Calculated properties

| Compound | Symmetry | Functional | Result |
|---|---|---|---|
| Mo3Cu | Pm-3n, No. 223 | DFT-PBEsol | unit cell volume 114.7 Å³; number of atoms in the cell 8 |
| BaLaCl5 | C2/c, No. 15 | r2SCAN+rVV10 | cell volume V 758.5 Å³; number of atoms in the cell 28 |
| TiMo6 | Fmmm | SevenNet-l3i5 (machine-learned potential) | volume of the conventional unit cell 446.6 Å³; number of atoms in the cell 28 |
| body-centered cubic tantalum | - | DFT-r2SCAN | cell volume V 36.09 Å³; number of atoms in the cell 2; volume per atom 18.04 Å³ |
| palladium sulfide (PdS) | P42/mmc, No. 131 | PET-OMAD-S (machine-learned potential) | unit cell volume 73.40 Å³; number of formula units Z 2 |
| CsTi3Bi5 | P6/mmm | r2SCAN+rVV10, at 300 K with vibrations | cell volume V 276.8 Å³; number of atoms in the cell 9 |
| ZnC6O8N2·2H2O | C2/c, No. 15 | r2SCAN+rVV10 | unit cell volume 884.1 Å³; number of atoms in the cell 92 |
| barium thorate (BaThO3) | R3c, No. 161 | DFT-HSE06 | unit cell volume (hexagonal axes) 548.4 Å³; number of atoms in the cell 30 |